We ran r2SCAN+rVV10 shifted to the HSE06 gap on C₁₄H₁₁F₆N₂OP (P1̄) and found that its calculated optical absorption onset relative to Eg is 0.05 eV, its photon energy at which the direct absorption coefficient reaches 10 μm⁻¹ is 2.93 eV, its direct absorption coefficient at 589 nm is 0.00 per μm and its ideal solar cell efficiency for a 0.5 μm thick absorber with direct absorption only is 5.6 %.
When Rb3WF7 (P4/mbm) is calculated with r2SCAN+U shifted to the HSE06 gap, the calculated optical absorption onset relative to Eg is 3.71 eV, the photon energy at which the direct absorption coefficient reaches 10 μm⁻¹ is 6.53 eV, the direct absorption coefficient at 589 nm is 0.00 per μm and the ideal solar cell efficiency for a 0.5 μm thick absorber with direct absorption only is 0.1 %.
When CsRb2Pb2Br7 (C2/m) is calculated with r2SCAN shifted to the HSE06 gap + SOC, the calculated optical absorption onset relative to Eg is 0.00 eV, the photon energy at which the direct absorption coefficient reaches 10 μm⁻¹ is 2.64 eV, the direct absorption coefficient at 589 nm is 4.7 per μm and the ideal solar cell efficiency for a 0.5 μm thick absorber with direct absorption only is 25.4 %.
When CsUSe₂F (P2₁/m) is calculated with r2SCAN+rVV10 shifted to the HSE06 gap, the calculated optical absorption onset relative to Eg is 0.08 eV, the photon energy at which the direct absorption coefficient reaches 10 μm⁻¹ is 2.89 eV, the direct absorption coefficient at 589 nm is 0.00 per μm and the ideal solar cell efficiency for a 0.5 μm thick absorber with direct absorption only is 9.8 %.
We ran r2SCAN+U shifted to the HSE06 gap on SnVF4 (C2/c) and found that its calculated optical absorption onset relative to Eg is 0.27 eV, its photon energy at which the direct absorption coefficient reaches 10 μm⁻¹ is 5.50 eV, its direct absorption coefficient at 589 nm is 0.00 per μm and its ideal solar cell efficiency for a 0.5 μm thick absorber with direct absorption only is 12.7 %.
We ran r2SCAN shifted to the HSE06 gap on Ba2Sr2La2Cu6O13 (Fmm2) and found that its calculated optical absorption onset relative to Eg is 0.03 eV, its photon energy at which the direct absorption coefficient reaches 10 μm⁻¹ is 2.85 eV, its direct absorption coefficient at 589 nm is 0.00 per μm and its ideal solar cell efficiency for a 0.5 μm thick absorber with direct absorption only is 13.2 %.
When K₃PaU₂As₆ (C2/m) is calculated with r2SCAN+rVV10 shifted to the HSE06 gap, the calculated optical absorption onset relative to Eg is 0.37 eV, the photon energy at which the direct absorption coefficient reaches 10 μm⁻¹ is 1.62 eV, the direct absorption coefficient at 589 nm is 37 per μm and the ideal solar cell efficiency for a 0.5 μm thick absorber with direct absorption only is 22.7 %.
When γ′-GaSe (R-3m) is calculated with r2SCAN+rVV10 shifted to the HSE06 gap, the calculated optical absorption onset relative to Eg is 0.24 eV, the photon energy at which the direct absorption coefficient reaches 10 μm⁻¹ is 3.26 eV, the direct absorption coefficient at 589 nm is 1.2 per μm and the ideal solar cell efficiency for a 0.5 μm thick absorber with direct absorption only is 20.2 %.
When Na3Np2PuSe6 (C2/m) is calculated with r2SCAN+rVV10 shifted to the HSE06 gap, the calculated optical absorption onset relative to Eg is 0.19 eV, the photon energy at which the direct absorption coefficient reaches 10 μm⁻¹ is 1.76 eV, the direct absorption coefficient at 589 nm is 12 per μm and the ideal solar cell efficiency for a 0.5 μm thick absorber with direct absorption only is 25.1 %.
We ran r2SCAN shifted to the HSE06 gap on Ba₄Ru₃PoO₁₂ (C2/m) and found that its calculated optical absorption onset relative to Eg is 0.09 eV, its photon energy at which the direct absorption coefficient reaches 10 μm⁻¹ is 1.57 eV, its direct absorption coefficient at 589 nm is 9.2 per μm and its ideal solar cell efficiency for a 0.5 μm thick absorber with direct absorption only is 28.6 %.
When AgBrCl2 (R-3m) is calculated with r2SCAN+rVV10 shifted to the HSE06 gap, the calculated optical absorption onset relative to Eg is 0.67 eV, the photon energy at which the direct absorption coefficient reaches 10 μm⁻¹ is 3.05 eV, the direct absorption coefficient at 589 nm is 0.48 per μm and the ideal solar cell efficiency for a 0.5 μm thick absorber with direct absorption only is 13.9 %.
We ran r2SCAN+U shifted to the HSE06 gap on BaCaFe4O7 (Cc) and found that its calculated optical absorption onset relative to Eg is 0.05 eV, its direct absorption coefficient at 589 nm is 0.85 per μm and its ideal solar cell efficiency for a 0.5 μm thick absorber with direct absorption only is 18.6 %.